Computed values

intermetallic V₃PtBe₈ (No. 156) was studied in r2SCAN, where its color coordinate L* equals 78, its a* equals 0.00, its CIELAB b* equals 0.00 and its C*ab equals 0.00.
Within r2SCAN, intermetallic TiRuRh₂ (No. 123) is found to have a color coordinate L* of 85, an a* of -1, a CIELAB b* of -2 and a C*ab of 2.
Within r2SCAN, the barium magnesium germanide BaMg₅Ge₂ (No. 71) is found to have a color coordinate L* of 79, an a* of -1, a CIELAB b* of -3 and a C*ab of 3.
Within r2SCAN, Am₂O₂Se (No. 164) is found to have a color coordinate L* of 44, an a* of -4, a CIELAB b* of -13 and a C*ab of 13.
Within r2SCAN, the niobium nickel phosphide NbNi₂P₂ (No. 164) is found to have a color coordinate L* of 78, an a* of 1, a CIELAB b* of 3 and a C*ab of 3.
La3Rh2Cu4 (C2/m) was studied in r2SCAN, where its color coordinate L* equals 80, its a* equals -1, its CIELAB b* equals 2 and its C*ab equals 3.
Within r2SCAN, the zirconium gold germanide ZrAuGe (No. 62) is found to have a color coordinate L* of 76, an a* of 1, a CIELAB b* of 1 and a C*ab of 1.
Within r2SCAN, intermetallic Pd₃Ag₃Au₂ (No. 71) is found to have a color coordinate L* of 80, an a* of 1, a CIELAB b* of 6 and a C*ab of 6.
Sc2SnS (R3m) was studied in r2SCAN, where its color coordinate L* equals 79, its a* equals -3, its CIELAB b* equals 8 and its C*ab equals 9.
Within r2SCAN, Y2AgAu3Al4 (P-4m2) is found to have a color coordinate L* of 74, an a* of 8, a CIELAB b* of 2 and a C*ab of 8.
Within r2SCAN, intermetallic Ca₃Ni₂In₃ (No. 12) is found to have a color coordinate L* of 79, an a* of 1, a CIELAB b* of 5 and a C*ab of 5.
Within r2SCAN, η-Zn₂Mg is found to have a color coordinate L* of 91, an a* of 0.00, a CIELAB b* of -1 and a C*ab of 1.
Within r2SCAN, intermetallic Ba₂Ni₅Zn₁₂ (No. 166) is found to have a color coordinate L* of 78, an a* of 1, a CIELAB b* of 1 and a C*ab of 1.
intermetallic CaLa₃Mg₂ (No. 123) was studied in r2SCAN, where its color coordinate L* equals 82, its a* equals 2, its CIELAB b* equals 6 and its C*ab equals 6.
Within r2SCAN, the calcium scandium selenide CaSc₆Se₈ (No. 225) is found to have a color coordinate L* of 45, an a* of -6, a CIELAB b* of -26 and a C*ab of 27.
intermetallic BaLa₂Ru (No. 160) was studied in r2SCAN, where its color coordinate L* equals 77, its a* equals 0.00, its CIELAB b* equals 0.00 and its C*ab equals 0.00.
Within r2SCAN, intermetallic Li₈BaAg₄ (No. 139) is found to have a color coordinate L* of 92, an a* of 0.00, a CIELAB b* of 5 and a C*ab of 5.
the lithium platinum arsenide Li₃Pt₂As (No. 141) was studied in r2SCAN, where its color coordinate L* equals 78, its a* equals -1, its CIELAB b* equals -1 and its C*ab equals 2.
Within r2SCAN, the titanium tantalum carbide TiTa₃C₄ (No. 221) is found to have a color coordinate L* of 69, an a* of 9, a CIELAB b* of 13 and a C*ab of 15.
intermetallic SrCu₂Al₂ (No. 129) was studied in r2SCAN, where its color coordinate L* equals 85, its a* equals 5, its CIELAB b* equals 4 and its C*ab equals 6.
HfCu4Sn (F-43m) was studied in r2SCAN, where its color coordinate L* equals 86, its a* equals 0.00, its CIELAB b* equals 4 and its C*ab equals 4.
intermetallic PdPtBi₂ (No. 164) was studied in r2SCAN, where its color coordinate L* equals 85, its a* equals 1, its CIELAB b* equals 7 and its C*ab equals 7.
Within r2SCAN, Mn6Ga2C (P4/mmm) is found to have a color coordinate L* of 75, an a* of -2, a CIELAB b* of 4 and a C*ab of 4.
Within r2SCAN, Y4Pd12Al (Im-3m) is found to have a color coordinate L* of 80, an a* of -2, a CIELAB b* of 1 and a C*ab of 2.